Simulation summary

crystal	symmetry	method	volume per atom [Å^3/atom]
V2GaB	R3m, #160	GGA-PBEsol	12.3